DFT (r2SCAN) predicts that CaSr2Ba8 (C2/m) has a cell volume V of 1363 Å³ and a number of atoms in the cell of 22.

rVV10 predicts that RuPbO3 (P21/m) has a cell volume V (10 atoms) of 136.5 Å³.

DFT (r2SCAN) gives TaRbAs2 (I-42d) a cell volume V of 570.2 Å³ and a number of atoms in the cell of 16.

DFT (LDA) gives alpha-Ti (P63/mmc) a cell volume V of 32.24 Å³ and a number of atoms in the cell of 2.

TM predicts that Pt2RhSc (P4/mmm) has a cell volume V of 61.00 Å³ and a number of formula units Z of 1.

DFT (r2SCAN) predicts that Bi2Tl3Rb3 (Cmcm) has a cell volume V of 1322 Å³ and a number of atoms in the cell of 32.

HSEsol gives Ruddlesden–Popper Cs2SnI2Cl2 (I4/mmm) a cell volume V of 579.6 Å³ and a number of atoms in the cell of 14.

SCAN gives AlIn2As2Sb (P3m1) a cell volume V (6 atoms) of 169.3 Å³.

r²SCAN+rVV10 predicts that Ti4Fe (I4/m) has a cell volume V (10 atoms) of 153.8 Å³ and a volume per atom of 15.38 Å³.

DFT (r2SCAN) gives Ga2InSb2As (Imm2) a cell volume V of 343.7 Å³, a number of formula units Z of 2 and a volume per atom of 28.64 Å³.

DFT-PBEsol gives SnZrO4 (I41/amd) a cell volume V of 314.9 Å³, a number of atoms in the cell of 24 and a volume per atom of 13.12 Å³.

DFT (r2SCAN) gives Mn2FeSi (F-43m) (remark: not the ground state) a cell volume V of 191.8 Å³, a number of atoms in the cell of 16 and a volume per atom of 11.99 Å³.

r²SCAN+U predicts that BaLa2Co3O9 (P-1) has a cell volume V of 359.4 Å³ and a number of atoms in the cell of 30.

TM predicts that Pt5Fe (P4/mmm) has a cell volume V of 87.31 Å³, a number of formula units Z of 1 and a volume per atom of 14.55 Å³.

DFT-PBE gives TaLuCS (R3m) a cell volume V (hexagonal axes) of 178.8 Å³ and a number of atoms in the cell of 12.

hybrid DFT (HSE06) predicts that Au10MoRe (Imm2) (remark: doubtful) has a cell volume V of 418.0 Å³ and a number of atoms in the cell of 24.